DFT results

compound & symmetry & theory & remark & result \\
\hline
SrHfPb$_{2}$O$_{6}$ & #99 & r2SCAN & - & unit cell volume (Z = 1) 147.5 Å³ \\
Be$_{3}$Zn$_{2}$CdSe$_{3}$Te$_{3}$ & #157 & PBEsol & - & unit-cell volume 276.8 Å³; number of formula units Z 1; volume per atom 23.07 Å³ \\
IrGa & #194 & HSE06 & - & unit cell volume (4 atoms) 62.57 Å³; volume per atom 15.64 Å³ \\
Rb$_{2}$BrI & #123 & PET-MAD-S 1.6 (machine-learned potential) & - & unit cell volume (4 atoms) 158.0 Å³ \\
HfTaRu$_{2}$ & #225 & r2SCAN & - & cell volume V 259.7 Å³; number of atoms in the cell 16 \\
TiTaWAl$_{9}$ & #42 & MACE-MPA-0 (machine-learned potential) & - & volume of the unit cell (48 atoms) 720.8 Å³ \\
KAuSe$_{2}$ & #127 & optB86b-vdW & - & unit cell volume (8 atoms) 217.0 Å³; volume per atom 27.13 Å³ \\
perovskite mercury titanate & #167 & PBEsol & - & volume of the unit cell (hexagonal axes, Z = 6) 340.2 Å³ \\
inverse Heusler Fe$_{2}$CoGa & - & optB88-vdW & - & cell volume V (16 atoms) 186.6 Å³; volume per atom 11.66 Å³ \\
Ag$_{2}$LiAsTe$_{4}$ & #82 & PET-OMAD-S (machine-learned potential) & - & cell volume V (Z = 2) 479.7 Å³ \\
CsNbF$_{6}$ (cesium hexafluoroniobate) & #148 & r2SCAN & - & conventional cell volume (hexagonal axes, 24 atoms) 434.2 Å³ \\
Cd(SH)I & #31 & r2SCAN+rVV10 & - & unit-cell volume (Z = 2) 187.8 Å³; volume per atom 23.48 Å³ \\
As$_{2}$P$_{2}$S$_{7}$ & #14 & r2SCAN+rVV10 & - & unit cell volume 1089 Å³; number of formula units Z 4 \\
Na$_{2}$SO$_{3}$ (sodium sulfite) & #147 & revTPSS & - & cell volume V (12 atoms) 161.5 Å³; volume per atom 13.46 Å³ \\
Ca$_{2}$MgSe$_{3}$ & #9 & MACE-MPA-0 (machine-learned potential) & - & cell volume V 784.5 Å³; number of formula units Z 4 \\
Ti$_{5}$Ni$_{3}$Si$_{8}$ & #6 & MACE-MPA-0 (machine-learned potential) & - & unit cell volume (Z = 1) 218.9 Å³ \\
Pd$_{4}$Cu$_{5}$ & #139 & r2SCAN & - & cell volume V 236.3 Å³; number of atoms in the cell 18 \\
SrIn$_{2}$RuO$_{6}$ & #4 & r2SCAN & - & conventional cell volume (Z = 2) 247.4 Å³ \\
Ti$_{3}$SnH & #221 & r2SCAN & - & cell volume 72.07 Å³; number of atoms in the cell 5 \\
W$_{2}$O$_{5}$I$_{2}$ & #15 & r2SCAN+D4 & - & volume of the unit cell (Z = 4) 724.0 Å³ \\
MnGaAl & P42/mmc & HSE12s & doubtful & cell volume V 114.5 Å³; number of formula units Z 2; volume per atom 19.08 Å³ \\
MnFeCo$_{6}$Ga$_{4}$ & #139 & PET-OMat-S (machine-learned potential) & - & unit cell volume (Z = 2) 284.9 Å³; volume per atom 11.87 Å³ \\
LiAgHgBr4 & Imma & r2SCAN+rVV10 & - & unit cell volume (28 atoms) 760.2 Å³ \\
GeHf$_{2}$N$_{4}$ & #6 & PBE & - & cell volume (Z = 2) 210.7 Å³ \\